Calculated properties

[r2SCAN+U] V₂AuO₆ (P1̄, #2): effective mass of electrons at an angle of 2° to the crystallographic b axis = 1.3 m_0, electron effective mass along a direction 7° from [101̄] = 5.1 m_0, electron effective mass along a direction 31° from [101] = 20 m_0
[r2SCAN+U] CoMnGaO4 (P4122): me* in the ab plane = 1.3 m_0
[r2SCAN meta-GGA] Rb₂LiLaB₂O₆ (P2₁/c, #14): me* (8° from c*) = 0.54 m_0, b-axis electron effective mass = 0.64 m_0, electron effective mass at 8° from the a axis = 0.67 m_0
[r2SCAN+rVV10] YI₂Cl (C2/m, #12): electron effective mass at 14° from the a axis = 1.1 m_0, b-axis electron effective mass = 1.6 m_0, me* (14° from c*) = 2.5 m_0
[r2SCAN+rVV10] BaBiAlS4 (P21/m): b-axis electron effective mass = 0.47 m_0, me* (18° from c*) = 1.3 m_0, electron effective mass at 18° from the a axis = 1.6 m_0
[r2SCAN meta-GGA] Cs2Ti(IO3)6 (R-3): me* in the ab plane = 6.4 m_0, me*[001] = 9.8 m_0
[r2SCAN+rVV10] AuS (C2/m): me* (29° from c*) = 0.22 m_0, b-axis electron effective mass = 0.24 m_0, electron effective mass at 29° from the a axis = 3.0 m_0
[r2SCAN+rVV10] AgLaSrSe₃ (Pnma, #62): b-axis electron effective mass = 0.52 m_0, me*[001] = 1.4 m_0, electron mass parallel to the a-axis = 1.4 m_0
[r2SCAN+U] CrSrBaO₄ (P2₁/m, #11): electron effective mass along a direction 7° from [101] = 1.3 m_0, electron effective mass along a direction 19° from [101̄] = 1.9 m_0, b-axis electron effective mass = 4.3 m_0
[r2SCAN meta-GGA] Bi₂Ba₅O₁₀ (Cc, #9): me* (2° from c*) = 0.63 m_0, b-axis electron effective mass = 0.80 m_0, electron effective mass at 2° from the a axis = 0.82 m_0
[r2SCAN+rVV10] ZrSnS4 (Pmn21): b-axis electron effective mass = 0.27 m_0, electron mass parallel to the a-axis = 0.52 m_0, me*[001] = 21 m_0
[r2SCAN meta-GGA] WRb₂F₈ (Imm2, #44): me*[001] = 8.7 m_0, electron mass parallel to the a-axis = 23 m_0